We ran DFT (PBEsol) on trigonal ordered In0.5Al0.5P (space group No. 156) and found that its unit cell volume is 91.20 Å³ and its number of atoms in the cell is 4.
We ran r2SCAN meta-GGA on rhombohedral LuMg3 (space group No. 166) and found that its unit cell volume (hexagonal axes, 36 atoms) is 868.7 Å³.